Crystal & Space group & System & Theory & Remark & Result \\
\hline
InIrCa$_{2}$O$_{6}$ & C2/m, No. 12 & - & OFR2 & - & total magnetic moment per atom 0.20 μB/atom \\
InRhSc$_{2}$ & P4/mmm, No. 123 & - & r²SCAN with the coupling to phonons & - & linear specific heat coefficient γ$_{el}$ (r2SCAN, incl. any SOC correction) 9.88 mJ/(mol K²) \\
Sn$_{2}$Cu & Pnnm, No. 58 & cell parameters taken from AuSn$_{2}$ & DFT-HSE06 & - & lowest ω$_{opt}$(Γ) (< 0 if imaginary) 28.55 1/cm \\
InPtMgCa & Amm2, No. 38 & - & DFT-r2SCAN & metallic, and in good metals electrons carry most of the heat & B/G 2.10; longitudinal sound velocity 3.88 km s⁻¹; shear wave velocity 2.10 km s⁻¹; Debye-averaged speed of sound 2.34 km s⁻¹; Debye temperature 247 K; minimum lattice contribution to the thermal conductivity 0.56 W m⁻¹ K⁻¹ \\